Computed values

Calculations on tetragonal MgTiIrIn (P4mm, No. 99) with DFT (r2SCAN) yield an unsigned on-site spin magnetic moment (Ti, w/ SOC) of 0.20 μB.

Calculations on ScFe2Pt9 (P4/mmm) with DFT (r2SCAN) yield an unsigned on-site spin magnetic moment (Fe, w/ SOC) of 3.61 μB.

With r2SCAN+rVV10, we obtain for triclinic Tl5NpS5 (P-1, No. 2) an unsigned on-site spin magnetic moment (Np, w/ SOC) of 2.23 μB.

Calculations on rhombohedral Y3MnIr8 (R3m, No. 160) with DFT (r2SCAN) yield an unsigned on-site spin magnetic moment (Mn, w/ SOC) of 4.39 μB.

With r2SCAN+U, we obtain for monoclinic NaUTiO5 (C2/c, No. 15) an unsigned on-site spin magnetic moment (U, w/ SOC) of 0.83 μB.

With r2SCAN+rVV10, we obtain for monoclinic Rb2SrPaSe4 (P2/m, No. 10) an unsigned on-site spin magnetic moment (Pa, w/ SOC) of 0.90 μB.

With DFT (r2SCAN), we obtain for orthorhombic EuNpO3 (Pnma, No. 62) an unsigned on-site spin magnetic moment (Eu, w/ SOC) of 6.58 μB, an unsigned on-site spin magnetic moment (Np, w/ SOC) of 2.59 μB and a total spin magnetic moment with spin-orbit coupling of 9.84 μB per formula unit.

With DFT (r2SCAN), we obtain for cubic YNi4Pt (F-43m, No. 216) an unsigned on-site spin magnetic moment (Ni, w/ SOC) of 0.52 μB, an unsigned on-site spin magnetic moment (Pt, w/ SOC) of 0.17 μB and a total spin magnetic moment with spin-orbit coupling of 1.83 μB per formula unit.

With r2SCAN+rVV10, we obtain for monoclinic Na2Mn2VTe6 (C2/m, No. 12) an unsigned on-site spin magnetic moment (Mn, w/ SOC) of 3.89 μB, an unsigned on-site spin magnetic moment (V, w/ SOC) of 2.17 μB, an unsigned on-site spin magnetic moment (Te, w/ SOC) of 0.15 μB and a total spin magnetic moment with spin-orbit coupling of 9.19 μB per formula unit.

Calculations on orthorhombic CsYbGeTe3 (Cmcm, No. 63) with r2SCAN+rVV10 yield an unsigned on-site spin magnetic moment (Yb, w/ SOC) of 0.19 μB and a total spin magnetic moment with spin-orbit coupling of 0.20 μB per formula unit.

With r2SCAN+U, we obtain for Ca2TaWO6 (R3) an unsigned on-site spin magnetic moment (W, w/ SOC) of 1.39 μB.

With DFT (r2SCAN), we obtain for orthorhombic MnFe2Ir5 (Pbam, No. 55) an unsigned on-site spin magnetic moment (Mn, w/ SOC) of 3.45 μB and an unsigned on-site spin magnetic moment (Fe, w/ SOC) of 3.14 μB.

With DFT (r2SCAN), we obtain for hexagonal Hf2MnGa3 (P6_3/mmc, No. 194) an unsigned on-site spin magnetic moment (Mn, w/ SOC) of 3.36 μB.

With DFT (r2SCAN), we obtain for triclinic NaTl2CuF8 (P-1, No. 2) an unsigned on-site spin magnetic moment (Cu, w/ SOC) of 0.66 μB.

With DFT (r2SCAN), we obtain for tetragonal CrNiIr6 (P4/mmm, No. 123) an unsigned on-site spin magnetic moment (Cr, w/ SOC) of 2.24 μB, an unsigned on-site spin magnetic moment (Ni, w/ SOC) of 0.86 μB, an unsigned on-site spin magnetic moment (Ir, w/ SOC) of 0.35 μB and a total spin magnetic moment with spin-orbit coupling of 0.66 μB per formula unit.

With r2SCAN+rVV10, we obtain for monoclinic FeRuSb6 (C2/m, No. 12) an unsigned on-site spin magnetic moment (Fe, w/ SOC) of 2.26 μB.

Calculations on tetragonal NiPdPt4 (P4/mmm, No. 123) with DFT (r2SCAN) yield an unsigned on-site spin magnetic moment (Ni, w/ SOC) of 1.04 μB, an unsigned on-site spin magnetic moment (Pd, w/ SOC) of 0.27 μB and a total spin magnetic moment with spin-orbit coupling of 2.34 μB per formula unit.

With r2SCAN+U+rVV10, we obtain for Li5MnI8 (Cmmm) an unsigned on-site spin magnetic moment (Mn, w/ SOC) of 4.39 μB and a total spin magnetic moment with spin-orbit coupling of 4.16 μB per formula unit.

With r2SCAN+U+rVV10, we obtain for triclinic CoRe2O8·4H2O (P-1, No. 2) an unsigned on-site spin magnetic moment (Co, w/ SOC) of 2.63 μB and a total spin magnetic moment with spin-orbit coupling of 3.00 μB per formula unit.

Calculations on orthorhombic MnPt2Zn (Pmmm, No. 47) with DFT (r2SCAN) yield an unsigned on-site spin magnetic moment (Mn, w/ SOC) of 4.00 μB.

Calculations on MnPtZn2 (Pmmn) with DFT (r2SCAN) yield an unsigned on-site spin magnetic moment (Mn, w/ SOC) of 3.90 μB.

With DFT (r2SCAN), we obtain for orthorhombic NaCuHg2F8 (Cmmm, No. 65) an unsigned on-site spin magnetic moment (Cu, w/ SOC) of 1.16 μB.

Calculations on double perovskite Ba2CaReO6 (Fm-3m, No. 225) with DFT (r2SCAN) yield an unsigned on-site spin magnetic moment (Re, w/ SOC) of 0.43 μB and a total spin magnetic moment with spin-orbit coupling of 0.96 μB per formula unit.

With DFT (r2SCAN), we obtain for rhombohedral Li2ReO3 (R-3c, No. 167) an unsigned on-site spin magnetic moment (Re, w/ SOC) of 1.24 μB.

With DFT (r2SCAN), we obtain for hexagonal PuAgGa (P-6m2, No. 187) an unsigned on-site spin magnetic moment (Pu, w/ SOC) of 4.90 μB and a total spin magnetic moment with spin-orbit coupling of 5.30 μB per formula unit.

With r2SCAN+rVV10, we obtain for Ba2NiSb2 (Ibam) an unsigned on-site spin magnetic moment (Ni, w/ SOC) of 0.20 μB.

Calculations on orthorhombic LiLaNp2O8 (Cmmm, No. 65) with r2SCAN+U yield an unsigned on-site spin magnetic moment (Np, w/ SOC) of 0.87 μB.

With DFT (r2SCAN), we obtain for TlGd(SeO4)2 (P-3m1) an unsigned on-site spin magnetic moment (Gd, w/ SOC) of 6.82 μB and a total spin magnetic moment with spin-orbit coupling of 6.97 μB per formula unit.

With r2SCAN+rVV10, we obtain for monoclinic KBePuSe3 (P2_1/m, No. 11) an unsigned on-site spin magnetic moment (Pu, w/ SOC) of 4.63 μB and a total spin magnetic moment with spin-orbit coupling of 4.86 μB per formula unit.

With DFT (r2SCAN), we obtain for tetragonal BaCa2MgPt (P4/mmm, No. 123) an unsigned on-site spin magnetic moment (Ba, w/ SOC) of 0.21 μB and a total spin magnetic moment with spin-orbit coupling of 0.81 μB per formula unit.

With r2SCAN+U+rVV10, we obtain for monoclinic TlMnFe2Br8 (Cm, No. 8) an unsigned on-site spin magnetic moment (Mn, w/ SOC) of 4.46 μB and a total spin magnetic moment with spin-orbit coupling of 3.99 μB per formula unit.

With DFT (r2SCAN), we obtain for monoclinic Ba2EuPaO6 (P2_1/c, No. 14) an unsigned on-site spin magnetic moment (Eu, w/ SOC) of 5.93 μB and a total spin magnetic moment with spin-orbit coupling of 5.98 μB per formula unit.